crystal; space group; functional; result
Rb6OTe2; #164; DFT (r2SCAN); volume of the unit cell (Z = 1) 336.1 Å³
Zr2Ga; #194; DFT-PBEsol; cell volume V (6 atoms) 116.0 Å³
Na2Ti2Sb2O; I4/mmm; DFT-PBE; "volume of the unit cell 290.2 Å³; number of formula units Z 2"
RbRhF6; R-3m; DFT-PBEsol; "unit cell volume (hexagonal axes) 393.0 Å³; number of atoms in the cell 24"
(SOCl2)(PO2Cl3); #1; r2SCAN+rVV10; "cell volume V 224.1 Å³; number of atoms in the cell 10"
wurtzite-stannite Cu2CdGeS4; Pmn21; DFT (LDA); volume of the conventional unit cell (16 atoms) 305.1 Å³
BaSrNiSbO6; #216; DFT (r2SCAN); "volume of the unit cell (40 atoms) 498.7 Å³; volume per atom 12.47 Å³"
NiCu6; Fmmm; MACE-MPA-0 (machine-learned potential); "unit cell volume 333.2 Å³; number of formula units Z 4"
Mg2Ti4C3O3; #164; DFT (r2SCAN); "volume of the conventional unit cell 237.4 Å³; number of formula units Z 2"
LiLuF4; I41/a; BLYP; "conventional cell volume 292.3 Å³; number of atoms in the cell 24"
K2NaSbS4; #121; SevenNet-l3i5 (machine-learned potential); "cell volume (16 atoms) 450.4 Å³; volume per atom 28.15 Å³"
rock-salt KBr; Fm-3m; DFT-PBEsol; volume of the unit cell (8 atoms) 281.8 Å³
C4H14F2CoN2O6; #14; PET-OMat-S (machine-learned potential); "conventional cell volume 531.6 Å³; number of formula units Z 2"
AlInGaBSb3As; Pm; DFT (r2SCAN); "cell volume 208.0 Å³; number of formula units Z 1"
Pd5Sn; #67; DFT (r2SCAN); "unit cell volume (24 atoms) 375.8 Å³; volume per atom 15.66 Å³"
Ta4GaSe4S4; #216; hybrid DFT (HSE06); "conventional cell volume (52 atoms) 1092 Å³; volume per atom 20.99 Å³"
Cr2VO5; #15; r2SCAN+U; "cell volume 320.6 Å³; number of atoms in the cell 32"
La3BiCu2O8; #38; DFT (r2SCAN); "unit cell volume 400.4 Å³; number of atoms in the cell 28"
Ag16Hg8Ge7IrO32; #1; DFT (r2SCAN); volume of the unit cell (64 atoms) 960.6 Å³
La2PdGa; Amm2; DFT (r2SCAN); "unit cell volume 214.7 Å³; number of formula units Z 2; volume per atom 26.84 Å³"
Hf3SiO8; #215; r2SCAN+rVV10; cell volume (Z = 1) 124.1 Å³
Ga5P2As2Sb; Imm2; PET-MAD-S 1.6 (machine-learned potential); cell volume V (20 atoms) 457.0 Å³
RbNa2YCl6; #146; DFT (r2SCAN); volume of the conventional unit cell (hexagonal axes, 30 atoms) 868.3 Å³
Zr2Ti3VO2; Imm2; HSE12s; "unit cell volume 225.9 Å³; number of atoms in the cell 16; volume per atom 14.12 Å³"